Calculated properties

AM05 run on Ba5Sb2OSe in P4/mmm (remark: without LO-TO splitting) finished: top zone-centre optical mode = 236 cm^-1
r²SCAN run on orthorhombic La3Ru3Zn8 in Immm finished: average QTAIM charge of La = 1.38 e, average QTAIM charge of Ru = -0.82 e, average QTAIM charge of Zn = -0.21 e
r²SCAN run on rhombohedral CaHf4N5 in R-3m finished: interband contribution to ε2 at 0.5 eV = 42, interband contribution to ε2 at 0.75 eV = 27, interband contribution to ε2 at 1 eV = 28, interband contribution to ε2 at 1.25 eV = 25, interband contribution to ε2 at 1.5 eV = 11, interband contribution to ε2 at 2 eV = 1.2
PBEsol+DMFT at 600 K run on rhombohedral FeInF6 in R-3 finished: relative spectral weight of the magnetic ions at the poorer edge of that gap = 56 %
r²SCAN+rVV10 with HSE06 band edges run on ScPSe3S in P-1, Zr on Sc's site (remark: further charges may be stable) finished: number of unpaired electrons per defect of charge +1 = 0.00, number of unpaired electrons per defect of charge 0 = 1
optPBE-vdW run on tetragonal LaTiBN in P4/nmm, at the lattice parameters of LaRuBN finished: electronic density of states near the Fermi level (within about 0.2 eV) = 0.984 states/eV per atom
r²SCAN+U, at the ground state's structure run on Li8Sr3Ca3CuP3N12 in P21 finished: estimated energy of the trivalent cerium 5d state below the bottom of the conduction band = 0.72 eV
r²SCAN run on La2YScS6 in P21/c finished: electron DOS mass mde = 1.5 m0, Nc at room temperature = 4.7e+19 per cm³, energy difference between the first and second conduction bands = 0.06 eV, hole eff. mass = 0.64 m0, valence-band density-of-states effective mass = 0.80 m0, effective density of states in the valence band at room temperature = 1.8e+19 per cm³